Computed values

| formula | symmetry | theory | result |
|---|---|---|---|
| Sr₂Zn₃In₆ | P-62m | r²SCAN | formation energy relative to the convex hull 37 meV per atom; cohesive energy 2.39 eV/atom; DOS at the Fermi level 0.29 per eV per atom; Sommerfeld constant without mass enhancement 7.4 mJ/(mol K²); mass per unit volume 6.32 g/cm^3 |
| TaNi4Pt | F-43m | r²SCAN | formation energy relative to the convex hull 0.0 meV per atom; cohesive energy 5.76 eV/atom; DOS at the Fermi level 0.54 per eV per atom; Sommerfeld constant without mass enhancement 7.62 mJ/(mol K²); mass per unit volume 13.98 g/cm^3; ΔEf with SOC -0.385 eV/atom |
| TlOs₂O₂Cl₆ | C2/m | r2SCAN+rVV10 | formation energy relative to the convex hull 0.0 meV per atom; cohesive energy 3.97 eV/atom; DOS at the Fermi level 0.38 per eV per atom; Sommerfeld constant without mass enhancement 9.8 mJ/(mol K²); mass per unit volume 6.09 g/cm^3; ΔEf with SOC -0.957 eV/atom |
| Ni7AlAs2Te2 | I4/mmm | r²SCAN | formation energy relative to the convex hull 49 meV per atom; cohesive energy 4.16 eV/atom; DOS at the Fermi level 0.32 per eV per atom; Sommerfeld constant without mass enhancement 9.0 mJ/(mol K²); mass per unit volume 7.67 g/cm^3; ΔEf with SOC -0.289 eV/atom |
| Li₂AuBi | F-43m | r²SCAN | formation energy relative to the convex hull 30 meV per atom; cohesive energy 2.68 eV/atom; DOS at the Fermi level 0.10 per eV per atom; Sommerfeld constant without mass enhancement 0.92 mJ/(mol K²); mass per unit volume 9.10 g/cm^3; ΔEf with SOC -0.453 eV/atom |
| Y₂MgRh₄As₃ | P-4m2 | r²SCAN | formation energy relative to the convex hull 65 meV per atom; cohesive energy 5.00 eV/atom; DOS at the Fermi level 0.38 per eV per atom; Sommerfeld constant without mass enhancement 9.0 mJ/(mol K²); mass per unit volume 7.89 g/cm^3 |
| Mg₅TiPd₆ | Cmmm | r²SCAN | formation energy relative to the convex hull 5 meV per atom; cohesive energy 3.84 eV/atom; DOS at the Fermi level 0.45 per eV per atom; Sommerfeld constant without mass enhancement 12.8 mJ/(mol K²); mass per unit volume 7.11 g/cm^3 |
| Y₅Sc₄ | P6₃/mcm | r²SCAN | formation energy relative to the convex hull 79 meV per atom; cohesive energy 4.00 eV/atom; DOS at the Fermi level 1.02 per eV per atom; Sommerfeld constant without mass enhancement 21.60 mJ/(mol K²); mass per unit volume 3.95 g/cm^3 |
| Pt3Sb | Cmmm | r²SCAN | formation energy relative to the convex hull 122 meV per atom; cohesive energy 5.04 eV/atom; DOS at the Fermi level 0.60 per eV per atom; Sommerfeld constant without mass enhancement 5.68 mJ/(mol K²); mass per unit volume 17.29 g/cm^3; ΔEf with SOC -0.100 eV/atom |
| Ti₂V₂Al₃ | Cmmm | r²SCAN | formation energy relative to the convex hull 62 meV per atom; cohesive energy 4.54 eV/atom; DOS at the Fermi level 0.79 per eV per atom; Sommerfeld constant without mass enhancement 13.02 mJ/(mol K²); mass per unit volume 4.39 g/cm^3 |
| YScMo2C3 | Cm | r²SCAN | formation energy relative to the convex hull 60 meV per atom; cohesive energy 6.46 eV/atom; DOS at the Fermi level 0.32 per eV per atom; Sommerfeld constant without mass enhancement 5.25 mJ/(mol K²); mass per unit volume 6.12 g/cm^3 |
| Gd₂InGe₂ | P4/mbm | r²SCAN | formation energy relative to the convex hull 0.0 meV per atom; cohesive energy 4.42 eV/atom; DOS at the Fermi level 0.50 per eV per atom; Sommerfeld constant without mass enhancement 5.90 mJ/(mol K²); mass per unit volume 8.18 g/cm^3 |